Crystal, Space group, Functional, Remark, Result
Ca2Zr5O12, "P-1, triclinic", PBE, -, magnetic moment 0.00 μB/formula unit
CaNF, "P-3m1, trigonal", r2SCAN, the magnetic order is undecided, net moment 0.04 μB/formula unit
LaGdAl2O6, "Pmn2_1, orthorhombic", r2SCAN, -, net moment 7.0 μB/formula unit
CaWN2, "P6_3/mmc, hexagonal", r2SCAN, -, total spin moment 0.00 μB/formula unit
K2AuHgC8, P-6m2, r2SCAN, -, magnetic moment 0.00 μB per formula unit
melilite-type Y2Be2SiO7, -, r2SCAN, -, magnetic moment 0.00 μB per formula unit
CdCoTe2, "Cm, monoclinic", PBEsol, -, magnetic moment per formula unit 0.00 μB
Ba2PdCu3, "P6/mmm, hexagonal", r2SCAN, -, total magnetic moment 0.00 μB/formula unit
Ag2MgGeS4, "I-4, tetragonal", r²SCAN+rVV10, -, magnetic moment per formula unit 0.00 μB
RhPS, P213, HSE06, -, magnetic moment 0.00 μB/formula unit
TaMo2C3, "P6_3/mmc, hexagonal", PBEsol, -, total magnetic moment 0.00 μB/formula unit
WO(BO3), "Cmm2, orthorhombic", r²SCAN+U, -, total magnetic moment 0.00 μB/formula unit